Q: What does DFT (LDA) give for PbGe (F-43m, no. 216)?
A: The conventional cell volume (8 atoms) is 234.7 Å³ and the volume per atom is 29.34 Å³.

Q: What does optPBE-vdW give for LaPdGa6 (P4/mmm, no. 123)?
A: The conventional cell volume is 158.6 Å³, the number of atoms in the cell is 8 and the volume per atom is 19.82 Å³.

Task: estimate the rVV10 result for titanium(IV) telluride (P63mc, no. 186).
Answer: conventional cell volume (Z = 2) 170.2 Å³

Q: What does DFT-PBEsol give for Ba3Pb2O7 (I4/mmm, no. 139)?
A: The conventional cell volume (24 atoms) is 400.9 Å³.

Q: What does DFT-r2SCAN give for NaAgSiF6 (Pna21, no. 33)?
A: The conventional cell volume is 458.3 Å³ and the number of formula units Z is 4.

Q: What does DFT-PBE give for Cs2PbSnBr6 (P4/mmm, no. 123)?
A: The conventional cell volume is 423.5 Å³ and the number of atoms in the cell is 10.

Task: estimate the GFN1-xTB (tight binding) result for copper.
Answer: conventional cell volume 55.87 Å³, number of atoms in the cell 4 and volume per atom 13.97 Å³

Task: estimate the DFT-PBE result for CTiO4 (Cmmm, no. 65).
Answer: conventional cell volume 102.1 Å³ and number of formula units Z 2

Q: What does DFT-r2SCAN give for tellurium(IV) oxide (Pbcn, no. 60)?
A: The conventional cell volume (12 atoms) is 213.6 Å³.

Q: What does DFT-PBEsol give for lanthanum diantimonide (P4/nmm, no. 129)?
A: The conventional cell volume (6 atoms) is 175.4 Å³.

Task: estimate the DFT-r2SCAN result for Ga5As2Sb3 (Imm2, no. 44).
Answer: conventional cell volume 525.9 Å³, number of formula units Z 2 and volume per atom 26.29 Å³

Q: What does rVV10 give for sulfuric anhydride (P21/c, no. 14)?
A: The conventional cell volume is 211.5 Å³ and the number of formula units Z is 4.